Calculated properties

Task: estimate the r²SCAN result for Sc6PtCu5 in Cmmm.
Answer: width of the hyperbolic frequency range 0.00 eV and mean imaginary part of the interband dielectric function from 800 to 2500 nm 24